Simulation summary

rev-vdW-DF2 predicts that CaS2C2O6F6 [R-3] (remark: doubtful: the pseudopotential, basis or grid may have caused an error) has a cell volume (hexagonal axes) of 753.7 Å³, a number of formula units Z of 3 and a volume per atom of 14.78 Å³.

r2SCAN+rVV10 predicts that Sr4CaCl10 [Immm] has a cell volume V of 819.6 Å³, a number of formula units Z of 2 and a volume per atom of 27.32 Å³.

DFT-HSE06 gives barium antimonate [P4/mmm] a unit-cell volume of 124.3 Å³, a number of atoms in the cell of 9 and a volume per atom of 13.81 Å³.

DFT-PBEsol gives HfPd3Te2Se6 [P1] a volume of the unit cell of 259.6 Å³, a number of atoms in the cell of 12 and a volume per atom of 21.64 Å³.

SevenNet-0 (machine-learned potential) predicts that Rb2SiF6 [Fm-3m] has a unit cell volume (36 atoms) of 635.8 Å³ and a volume per atom of 17.66 Å³.

PET-OMAD-S (machine-learned potential) gives ordered Al0.25Ga0.75As [Cm] a unit cell volume (16 atoms) of 364.4 Å³.

HSEsol predicts that Cd15Zn16AlPTe31 [Cm] has a conventional cell volume of 3886 Å³, a number of formula units Z of 2 and a volume per atom of 30.36 Å³.

DFT-r2SCAN predicts that AuScO3 [Cmmm] has a cell volume of 257.2 Å³ and a number of atoms in the cell of 20.

TM gives KInF2Cl2 [P4/mmm] a conventional cell volume (6 atoms) of 141.9 Å³.

SevenNet-0 (machine-learned potential) gives CuAl3 [R-3m] a unit-cell volume (hexagonal axes) of 182.2 Å³ and a number of formula units Z of 3.

DFT-HSE06 predicts that cubic Laves phase NbCr2 has a unit cell volume (24 atoms) of 324.2 Å³ and a volume per atom of 13.51 Å³.

SevenNet-0 (machine-learned potential) gives Ga6AsSb5 [P3m1] a volume of the conventional unit cell of 347.5 Å³ and a number of atoms in the cell of 12.

MACE-MPA-0 (machine-learned potential) gives ordered Ga0.75Al0.25N [Amm2] a cell volume (16 atoms) of 182.7 Å³.

DFT-PBEsol gives LiAlSnPbO6 [R3] a unit cell volume (hexagonal axes, Z = 3) of 334.0 Å³.

r2SCAN+U predicts that natisite-type lithium vanadyl silicate has a volume of the unit cell of 179.1 Å³, a number of atoms in the cell of 18 and a volume per atom of 9.950 Å³.

DFT (LDA) predicts that CsRbPtCl6 [F-43m] has a cell volume V (Z = 4) of 907.4 Å³ and a volume per atom of 25.21 Å³.